compound & symmetry & functional & result \\
\hline
Ca$_{2}$PbNpO$_{6}$ & R3 & DFT-r2SCAN & volume of the unit cell (hexagonal axes, Z = 3) 467.4 Å³; volume per atom 15.58 Å³ \\
MgAg$_{2}$SnTe$_{4}$ & Ama2 & DFT-HSE06 & volume of the unit cell (Z = 4) 1079 Å³ \\